Simulation summary

chalcopyrite CaGeN₂; r2SCAN; mean Bader basin volume (Ca) 12.4 Å³; mean Bader basin volume (Ge) 9.1 Å³; mean Bader basin volume (N) 15.6 Å³
Ta-Au compound Ta₃Au (P4/mmm); r2SCAN; mean Bader basin volume (Ta) 16.4 Å³; mean Bader basin volume (Au) 21.6 Å³
Ca-Pt-Zn compound CaPt₂Zn₄ (P4₂/mnm); r2SCAN; mean Bader basin volume (Ca) 13.3 Å³; mean Bader basin volume (Pt) 25.5 Å³; mean Bader basin volume (Zn) 13.6 Å³
Ca-Cd-Pb compound CaCdPb (P-62m); r2SCAN; mean Bader basin volume (Ca) 15.9 Å³; mean Bader basin volume (Cd) 27.1 Å³; mean Bader basin volume (Pb) 40.2 Å³
Sc-Au-In compound ScAuIn₂ (P4/mmm); r2SCAN; mean Bader basin volume (Sc) 12.0 Å³; mean Bader basin volume (Au) 26.3 Å³; mean Bader basin volume (In) 22.1 Å³
TaRuSi (tantalum ruthenium silicide) (Ima2); r2SCAN; mean Bader basin volume (Ta) 13.4 Å³; mean Bader basin volume (Ru) 16.6 Å³; mean Bader basin volume (Si) 13.5 Å³
Ti₂PdN (titanium palladium nitride) (Cmcm); r2SCAN; mean Bader basin volume (Ti) 9.6 Å³; mean Bader basin volume (Pd) 20.2 Å³; mean Bader basin volume (N) 11.2 Å³
AgAuTe₂S₂ (P2/c); r2SCAN+rVV10; mean Bader basin volume (Ag) 21.0 Å³; mean Bader basin volume (Au) 21.8 Å³; mean Bader basin volume (Te) 28.2 Å³; mean Bader basin volume (S) 23.4 Å³
CoC4O4·4H2O (C2/c); r2SCAN+U+rVV10; mean Bader basin volume (Co) 9.2 Å³; mean Bader basin volume (H) 1.9 Å³; mean Bader basin volume (C) 7.2 Å³; mean Bader basin volume (O) 16.6 Å³
Zr₄Re₂N (zirconium rhenium nitride) (Fd-3m); r2SCAN; mean Bader basin volume (Zr) 14.2 Å³; mean Bader basin volume (Re) 25.3 Å³; mean Bader basin volume (N) 12.6 Å³
Y₈CuTe₄Se₃ (R-3m); r2SCAN+rVV10; mean Bader basin volume (Y) 16.8 Å³; mean Bader basin volume (Cu) 32.1 Å³; mean Bader basin volume (Te) 39.9 Å³; mean Bader basin volume (Se) 32.3 Å³
Ca-Mg-Au compound Ca₂Mg₃Au₂ (C2/m); r2SCAN; mean Bader basin volume (Ca) 15.7 Å³; mean Bader basin volume (Mg) 13.2 Å³; mean Bader basin volume (Au) 47.7 Å³